First-principles data

Calculations on Be4ZnTe5 (I-4m2) with DFT-r2SCAN yield a unit cell volume of 476.5 Å³ and a number of formula units Z of 2.